Crystal & Space group & Method & C$_{11}$ [GPa] & C$_{12}$ [GPa] & C$_{13}$ [GPa] & C$_{22}$ [GPa] & C$_{23}$ [GPa] & C$_{33}$ [GPa] \\
\hline
petedunnite (CaZnSi2O6) & C2/c & r2SCAN & 209 & 80.2 & 72.6 & 169 & 79.0 & 269 \\